| formula | space group | method | result |
|---|---|---|---|
| V5MoCr4 | P4/mmm | DFT-r2SCAN | 3d-projected electron count per V site in the occupied bands 3.9; barycentre of the filled part of the V 3d band referenced to the Fermi energy -1.57 eV; 4d-projected electron count per Mo site in the occupied bands 5.4; barycentre of the filled part of the Mo 4d band referenced to the Fermi energy -2.25 eV; 3d-projected electron count per Cr site in the occupied bands 5.2; barycentre of the filled part of the Cr 3d band referenced to the Fermi energy -1.60 eV |
| MgB2S4O16 | C2/c | DFT-r2SCAN | 2p-projected electron count per B site in the occupied bands 1.1; occupied B 2p band centre relative to the VBM -7.85 eV; 3p-projected electron count per S site in the occupied bands 1.3; occupied S 3p band centre relative to the VBM -6.59 eV; 2p-projected electron count per O site in the occupied bands 4.8; occupied O 2p band centre relative to the VBM -3.17 eV |
| cobalt pyroarsenate | P-1 | r²SCAN+U | 3d-projected electron count per Co site in the occupied bands 7.2; occupied Co 3d band centre relative to the VBM -2.59 eV; 4s-projected electron count per As site in the occupied bands 0.5; occupied As 4s band centre relative to the VBM -9.79 eV; 4p-projected electron count per As site in the occupied bands 1.2; occupied As 4p band centre relative to the VBM -5.99 eV |
| InAl2As3 | Cc | r²SCAN+rVV10 | 4p-projected electron count per As site in the occupied bands 3.9; occupied As 4p band centre relative to the VBM -2.54 eV |
| C₄H₁₂CuN₈ | P-1 | r²SCAN+rVV10 | 1s-projected electron count per H site in the occupied bands 0.6; occupied H 1s band centre relative to the VBM -5.93 eV |
| RbU(SO₄)₂ | P6₃/mmc | r²SCAN+U | 4p-projected electron count per Rb site in the occupied bands 6.0; occupied Rb 4p band centre relative to the VBM -11.10 eV; 6d-projected electron count per U site in the occupied bands 1.0; occupied U 6d band centre relative to the VBM -7.09 eV; 5f-projected electron count per U site in the occupied bands 3.2; occupied U 5f band centre relative to the VBM -0.10 eV |
| TlIF4 | C2/c | DFT-r2SCAN | 6s-projected electron count per Tl site in the occupied bands 1.9; occupied Tl 6s band centre relative to the VBM -2.32 eV; 6p-projected electron count per Tl site in the occupied bands 0.3; occupied Tl 6p band centre relative to the VBM -3.75 eV; 5p-projected electron count per I site in the occupied bands 3.0; occupied I 5p band centre relative to the VBM -3.15 eV |
| La₂MgRhO₆ | P-1 | DFT-r2SCAN | 5d-projected electron count per La site in the occupied bands 1.2; barycentre of the filled part of the La 5d band referenced to the Fermi energy -3.64 eV; 4f-projected electron count per La site in the occupied bands 0.2; barycentre of the filled part of the La 4f band referenced to the Fermi energy -2.75 eV; 4d-projected electron count per Rh site in the occupied bands 6.9; barycentre of the filled part of the Rh 4d band referenced to the Fermi energy -3.46 eV |
| C₃₈H₂₀N₄O₂ | P-1 | r²SCAN+rVV10 | 2p-projected electron count per C site in the occupied bands 2.7; occupied C 2p band centre relative to the VBM -5.23 eV; 1s-projected electron count per H site in the occupied bands 0.7; occupied H 1s band centre relative to the VBM -5.89 eV; 2p-projected electron count per O site in the occupied bands 4.1; occupied O 2p band centre relative to the VBM -5.27 eV |
| C₉H₁₀N₂O | P-1 | r²SCAN+rVV10 | 2p-projected electron count per N site in the occupied bands 3.4; occupied N 2p band centre relative to the VBM -5.28 eV |
| Sr₃Mg₄Ga₄ | Immm | DFT-r2SCAN | 4s-projected electron count per Ga site in the occupied bands 1.6; barycentre of the filled part of the Ga 4s band referenced to the Fermi energy -5.89 eV; 4p-projected electron count per Ga site in the occupied bands 3.4; barycentre of the filled part of the Ga 4p band referenced to the Fermi energy -1.40 eV |
| Ag(NH₃)CN | Pbcm | r²SCAN+rVV10 | 1s-projected electron count per H site in the occupied bands 0.4; occupied H 1s band centre relative to the VBM -7.42 eV |
| HfPdGa | P-62m | DFT-r2SCAN | 4p-projected electron count per Ga site in the occupied bands 2.4; barycentre of the filled part of the Ga 4p band referenced to the Fermi energy -3.20 eV |
| C₂₄H₃₂Br₆N₄Pb | P-1 | r²SCAN+rVV10 | 6p-projected electron count per Pb site in the occupied bands 1.2; occupied Pb 6p band centre relative to the VBM -2.35 eV; 2p-projected electron count per C site in the occupied bands 2.8; occupied C 2p band centre relative to the VBM -5.20 eV; 4p-projected electron count per Br site in the occupied bands 5.6; occupied Br 4p band centre relative to the VBM -1.43 eV |
| Y₅ZnTe₄ | I4/m | r²SCAN+rVV10 | 5p-projected electron count per Te site in the occupied bands 4.5; barycentre of the filled part of the Te 5p band referenced to the Fermi energy -4.23 eV |
| Y5Sb4Se | Immm | r²SCAN+rVV10 | 4d-projected electron count per Y site in the occupied bands 2.0; barycentre of the filled part of the Y 4d band referenced to the Fermi energy -3.17 eV; 5s-projected electron count per Sb site in the occupied bands 1.5; barycentre of the filled part of the Sb 5s band referenced to the Fermi energy -9.66 eV; 5p-projected electron count per Sb site in the occupied bands 3.9; barycentre of the filled part of the Sb 5p band referenced to the Fermi energy -2.77 eV |
| ZnCoCm2O6 | R-3 | r²SCAN+U | Cm 5f electron count per atom (filled states) 7.1; centre of the filled Cm 5f band with respect to the valence band maximum -0.86 eV; 2p-projected electron count per O site in the occupied bands 4.9; occupied O 2p band centre relative to the VBM -2.68 eV |
| Nb₁₂WSn₃ | Pmmm | DFT-r2SCAN | 4d-projected electron count per Nb site in the occupied bands 4.3; barycentre of the filled part of the Nb 4d band referenced to the Fermi energy -1.88 eV; 5d-projected electron count per W site in the occupied bands 4.8; barycentre of the filled part of the W 5d band referenced to the Fermi energy -2.05 eV; 5s-projected electron count per Sn site in the occupied bands 1.2; barycentre of the filled part of the Sn 5s band referenced to the Fermi energy -8.41 eV |
| BaLa(BO₃)₂ | R-3 | DFT-r2SCAN | 2p-projected electron count per B site in the occupied bands 1.0; barycentre of the filled part of the B 2p band referenced to the Fermi energy -4.03 eV; 2p-projected electron count per O site in the occupied bands 4.9; barycentre of the filled part of the O 2p band referenced to the Fermi energy -2.53 eV |
| Ce₂Rh₃Be | R-3m | DFT-r2SCAN | 5d-projected electron count per Ce site in the occupied bands 2.4; barycentre of the filled part of the Ce 5d band referenced to the Fermi energy -2.89 eV; 4f-projected electron count per Ce site in the occupied bands 1.1; barycentre of the filled part of the Ce 4f band referenced to the Fermi energy -1.04 eV; 4d-projected electron count per Rh site in the occupied bands 8.2; barycentre of the filled part of the Rh 4d band referenced to the Fermi energy -2.80 eV |
| Y₉Al₅S₂₁ | R3 | DFT-r2SCAN | 4d-projected electron count per Y site in the occupied bands 1.7; 3p-projected electron count per Al site in the occupied bands 1.6; 3p-projected electron count per S site in the occupied bands 4.8; occupied S 3p band centre relative to the VBM -2.09 eV |
| YScMn₂Si₂ | P4mm | DFT-r2SCAN | 3p-projected electron count per Si site in the occupied bands 3.4; barycentre of the filled part of the Si 3p band referenced to the Fermi energy -2.88 eV |
| Hf3Zr2Al | Cmmm | DFT-r2SCAN | 5d-projected electron count per Hf site in the occupied bands 3.0; barycentre of the filled part of the Hf 5d band referenced to the Fermi energy -1.56 eV; 4d-projected electron count per Zr site in the occupied bands 3.1; barycentre of the filled part of the Zr 4d band referenced to the Fermi energy -1.54 eV; 3p-projected electron count per Al site in the occupied bands 2.5; barycentre of the filled part of the Al 3p band referenced to the Fermi energy -2.41 eV |
| titanium monoxide | Cm | r²SCAN+U | 3d-projected electron count per Ti site in the occupied bands 2.5; barycentre of the filled part of the Ti 3d band referenced to the Fermi energy -2.77 eV; 2p-projected electron count per O site in the occupied bands 5.0; barycentre of the filled part of the O 2p band referenced to the Fermi energy -6.53 eV |
| Zr₂Ru₅InSi₂ | P4/mbm | DFT-r2SCAN | 5p-projected electron count per In site in the occupied bands 2.2; barycentre of the filled part of the In 5p band referenced to the Fermi energy -3.04 eV; 3p-projected electron count per Si site in the occupied bands 2.6; barycentre of the filled part of the Si 3p band referenced to the Fermi energy -4.43 eV |
| Pd₅Zn₂Al | Pbam | DFT-r2SCAN | 4d-projected electron count per Pd site in the occupied bands 9.5; barycentre of the filled part of the Pd 4d band referenced to the Fermi energy -3.03 eV; 3d-projected electron count per Zn site in the occupied bands 10; barycentre of the filled part of the Zn 3d band referenced to the Fermi energy -7.20 eV; 3p-projected electron count per Al site in the occupied bands 2.2; barycentre of the filled part of the Al 3p band referenced to the Fermi energy -3.87 eV |
| Cr₃GeC | Cmcm | DFT-r2SCAN | 3d-projected electron count per Cr site in the occupied bands 5.1; barycentre of the filled part of the Cr 3d band referenced to the Fermi energy -2.51 eV; 4s-projected electron count per Ge site in the occupied bands 1.3; barycentre of the filled part of the Ge 4s band referenced to the Fermi energy -9.66 eV; 4p-projected electron count per Ge site in the occupied bands 3.0; barycentre of the filled part of the Ge 4p band referenced to the Fermi energy -3.97 eV |
| Cu₂VO₃(PO₄) | Cm | r²SCAN+U | 2p-projected electron count per O site in the occupied bands 5.0; occupied O 2p band centre relative to the VBM -2.84 eV |
| YZr₂Cu₉ | R-3m | DFT-r2SCAN | 4d-projected electron count per Y site in the occupied bands 2.2; barycentre of the filled part of the Y 4d band referenced to the Fermi energy -2.70 eV; 4d-projected electron count per Zr site in the occupied bands 3.3; barycentre of the filled part of the Zr 4d band referenced to the Fermi energy -1.94 eV; 3d-projected electron count per Cu site in the occupied bands 9.7; barycentre of the filled part of the Cu 3d band referenced to the Fermi energy -3.23 eV |
| YbPd₂As₂ | I4/mmm | DFT-r2SCAN | 5d-projected electron count per Yb site in the occupied bands 1.7; 4f-projected electron count per Yb site in the occupied bands 13.8; barycentre of the filled part of the Yb 4f band referenced to the Fermi energy -0.35 eV; 4d-projected electron count per Pd site in the occupied bands 9.3; barycentre of the filled part of the Pd 4d band referenced to the Fermi energy -3.47 eV; 4s-projected electron count per As site in the occupied bands 1.5 |
| CeAuAl | Pnma | DFT-r2SCAN | 5d-projected electron count per Ce site in the occupied bands 2.2; barycentre of the filled part of the Ce 5d band referenced to the Fermi energy -2.37 eV; 4f-projected electron count per Ce site in the occupied bands 1.2; barycentre of the filled part of the Ce 4f band referenced to the Fermi energy -0.34 eV; 5d-projected electron count per Au site in the occupied bands 9.5; barycentre of the filled part of the Au 5d band referenced to the Fermi energy -5.22 eV |
| Li₂ThSnBr₈ | P-1 | r²SCAN+rVV10 | 6d-projected electron count per Th site in the occupied bands 2.1; 5f-projected electron count per Th site in the occupied bands 0.6; occupied Th 5f band centre relative to the VBM -1.88 eV; 5s-projected electron count per Sn site in the occupied bands 2.0; occupied Sn 5s band centre relative to the VBM -4.85 eV; 5p-projected electron count per Sn site in the occupied bands 1.4 |